Crystal  Symmetry  Case  Method  Result
AgScZrS₄  Imma, #74  -  r2SCAN meta-GGA  ion-clamped dielectric constant 8.17; ionic part of the relative permittivity 15.7; refr. index 2.86; birefringence Δn 0.070; electronic zero-frequency reflectivity R(0) 0.232; electronic polarizability α_e 26.0 Å³ per formula unit
BaIr₄S₈  C2/m, #12  -  HSE06 hybrid DFT  ion-clamped dielectric constant 10.4; refr. index 3.23; birefringence Δn 0.215; electronic zero-frequency reflectivity R(0) 0.278; electronic polarizability α_e 43.5 Å³ per formula unit
fergusonite samarium niobate  -  on the r2SCAN+rVV10 structure  r2SCAN meta-GGA  ion-clamped dielectric constant 4.49
BaPdV₂O₈  P3̄, #147  -  r2SCAN meta-GGA  ion-clamped dielectric constant 5.25; ionic part of the relative permittivity 6.34; refr. index 2.29; birefringence Δn 0.269; electronic zero-frequency reflectivity R(0) 0.154; electronic polarizability α_e 23.8 Å³ per formula unit
WMo3Se8  P-6m2  -  r²SCAN and r²SCAN+rVV10  ion-clamped dielectric constant 12.6; ionic part of the relative permittivity 0.26; refr. index 3.55; birefringence Δn 1.365; electronic zero-frequency reflectivity R(0) 0.314; electronic polarizability α_e 47.0 Å³ per formula unit
Sr2ScAsO6  Fm-3m  -  r2SCAN meta-GGA  ion-clamped dielectric constant 4.03; ionic part of the relative permittivity 18.9; refr. index 2.01; birefringence Δn 0.000; electronic zero-frequency reflectivity R(0) 0.112; electronic polarizability α_e 14.3 Å³ per formula unit
CuMgInTe3  Cm  -  HSE06 hybrid DFT  ion-clamped dielectric constant 7.60; refr. index 2.76; birefringence Δn 0.039; electronic zero-frequency reflectivity R(0) 0.219; electronic polarizability α_e 30.6 Å³ per formula unit
Ba₃Hf₂TiO₉  P3̄m1, #164  -  r2SCAN meta-GGA  ion-clamped dielectric constant 4.79; ionic part of the relative permittivity 59.1; refr. index 2.19; birefringence Δn 0.004; electronic zero-frequency reflectivity R(0) 0.139; electronic polarizability α_e 27.8 Å³ per formula unit
tetragonal BaC2  I4/mmm  -  r2SCAN meta-GGA  ion-clamped dielectric constant 3.30; ionic part of the relative permittivity 7.37; refr. index 1.82; birefringence Δn 0.135; electronic zero-frequency reflectivity R(0) 0.084; electronic polarizability α_e 7.19 Å³ per formula unit
Cu₂MgIn₂S₅  Cm, #8  -  r2SCAN meta-GGA  ion-clamped dielectric constant 7.35; ionic part of the relative permittivity 2.86; refr. index 2.71; birefringence Δn 0.059; electronic zero-frequency reflectivity R(0) 0.212; electronic polarizability α_e 34.9 Å³ per formula unit
SD-Li₂PO₂N  -  -  r2SCAN meta-GGA  ion-clamped dielectric constant 2.85; ionic part of the relative permittivity 3.44; refr. index 1.69; birefringence Δn 0.119; electronic zero-frequency reflectivity R(0) 0.066; electronic polarizability α_e 5.20 Å³ per formula unit
CaNiSi2O6  C2/c  -  HSE06, on the structure from r²SCAN+U  ion-clamped dielectric constant 3.03